First-principles data

rhombohedral molybdenum(III) oxide (Mo2O3) (R-3c), +1% uniaxial strain along [11-20]
functional: PBEsol
lowest optical phonon frequency at Γ (imaginary shown as negative): 242.1 cm⁻¹

cubic Cs2KGaH6 (Fm-3m)
functional: r2SCAN
E(VB) − E(VB−1): 0.00 eV

Zr2Pt2GaAl (P-6m2)
functional: LDA
N(E) within ~0.4 eV of E_F: 0.675 states/eV per atom

rhombohedral CaPd4Zn2Al (R-3m)
functional: r2SCAN
unscreened Drude plasma frequency ħω_p: 5.95 eV
minimum principal-axis bare plasma energy ħω_p,min: 4.83 eV
first (lowest) plasmon energy: 11.04 eV
−ε′/ε″ (633 nm): 0.71
solar absorptance α_s (opaque): 31 %
daylight transmittance of a 10 nm film: 39 %

rhombohedral silver orthoperiodate (Ag5IO6) (R-3c)
functional: r2SCAN
G: 16.2 GPa
E-modulus: 46.2 GPa
Poisson's ratio: 0.42
calculated density: 7.74 g/cm³
incompressibility K: 100 GPa
universal elastic anisotropy index: 0.41

orthorhombic Sr4SbNTe (Cmcm)
functional: r²SCAN and r²SCAN+rVV10
static k value: 19

trigonal PbScPuO6 (P-31c)
functional: r²SCAN shifted to the HSE06 gap
long-wavelength refractive index: 2.37
high-frequency dielectric constant: 5.61
refractive index n (λ = 589 nm): 2.63
optical anisotropy Δn in the long-wavelength limit: 0.108
birefringence value (Δn) at λ = 589 nm: 0.026
direct absorption onset at α = 1 μm⁻¹: 2.39 eV

Th2PbC (R-3m), element: Pb
functional: r²SCAN, harmonic
lowest Γ-point optical phonon frequency (r2SCAN, negative if imaginary): 49 cm⁻¹
frequency of the top phonon branch at Γ at the r2SCAN level, ignoring LO-TO splitting: 382 cm⁻¹
lowest cell-doubling phonon frequency (r2SCAN, negative if imaginary): 28 cm⁻¹
wavenumber of the largest imaginary mode at the r²SCAN level (written as negative, 0 if absent): 0 cm⁻¹
highest frequency in the r²SCAN phonon dispersion: 397 cm⁻¹
first moment of the normalized r2SCAN phonon density of states: 154 cm⁻¹

orthorhombic BaCuSn2 (Cmmm)
functional: r2SCAN
cell volume per atom: 28 Å3/atom

Al2SnAs2 (Amm2)
functional: PET-MAD, harmonic, on a structure that the potential relaxed and DFT didn't
lowest Γ-point optical phonon frequency from a machine-learned potential (negative if imaginary): 20 cm⁻¹
MLIP highest zone-center phonon frequency without the non-analytical correction: 394 cm⁻¹
minimum phonon frequency over cell-doubling q-points with a machine-learned interatomic potential (negative values denote imaginary frequencies): -3 cm⁻¹
phonon ω_max (MLIP): 394 cm⁻¹

monoclinic ditellurium pentoxide (Te2O5) (P2_1), at 600 K
functional: r2SCAN
median speed of heat-carrying phonons along the highest-κ direction: 2.0 km/s
median phonon lifetime (heat-carrying modes, κ_max direction): 7.8 ps

monoclinic BaInTe2 (P2_1/c)
functional: r²SCAN+rVV10
Ba-site V_zz: -2.86 ×10²¹ V/m²
Ba-site field-gradient asymmetry parameter: 0.72
absolute value of the nuclear quadrupole coupling constant of barium: 16.3 MHz
highest NQR transition frequency for Ba: 8.85 MHz
In-site V_zz: -7.06 ×10²¹ V/m²
In-site field-gradient asymmetry parameter: 0.57

melt-quenched amorphous Al40O60, oxygen vacancy
functional: HSE06
remark: this method missed its lab check; a learned potential made the glass; often inside a band
std. dev. over sites, vertical level vs. VBM, -1 → -2: 0.16 eV

I4/mmm Pa (110) on top of Fd-3m ZrMo2 (111)
functional: r²SCAN+rVV10
work of separation: 5.01 J/m^2
shortest interfacial contact distance: 3.01 angstrom
contact potential difference Φ(Pa) − Φ(ZrMo2): -0.94 eV

monoclinic MnSn3Br6Cl2 (C2/m)
functional: r²SCAN+U+rVV10
E_hull: 77 meV/atom
calculated density: 4.25 g/cm³
ΔH_f (incl. SOC): -0.946 eV atom⁻¹

AlGaAs2 (001) covered by LaGa2
functional: r²SCAN with HSE06 band edges
remark: this method failed its lab check
φ_Bn: 0.63 eV
φ_Bp: 1.11 eV

monoclinic KYb(NH2)4 (C2/c)
functional: r2SCAN
m*_DOS (electrons): 10 mₑ
effective density of states for electrons at T = 300 K: 8.3e+20 cm⁻³
energy separation to the next conduction band of the same spin: 0.00 eV
E_CBM(opposite spin) − E_CBM: 2.22 eV
m_h*: 14 mₑ
hole density-of-states effective mass: 8.3 mₑ

monoclinic Ag2CuF6 (P2_1/c)
functional: r2SCAN
rms displacement of F along the a axis at 298 K: 0.147 angstrom
root-mean-square displacement of fluorine atoms along b at 298 K: 0.142 angstrom
F c-axis RMS displacement at 298 K: 0.125 angstrom

orthorhombic silica (SiO2) (Pnnm)
functional: r2SCAN
electron effective mass: 0.57 mₑ
experiment: SiO2 (amorphous): electron mass 0.5 m_e (film, tunnelling effective mass, thermally grown thin oxide, Fowler-Nordheim tunnelling)

CrB-type ThPt
functional: r2SCAN
hyperbolic bandwidth: 0.00 eV
mean interband ε″ (800–2500 nm): 31

rhombohedral Sc3MoO6 (R-3)
functional: r²SCAN+U
calculated density: 4.50 g/cm³
energy relative to competing phases: 18 meV/atom

cristobalite-type PNO (I2_12_12_1)
functional: PET-OMat-S (machine-learned potential)
cell volume per atom: 13 Å3/atom

orthorhombic Eu2RhSbO7 (Imma)
functional: HSE06
theoretical E_g (direct): 0.50 eV

triclinic MgZnGa4 (P-1)
functional: r2SCAN
worst-axis ρ_0λ: 23.9 ×10⁻¹⁶ Ω m²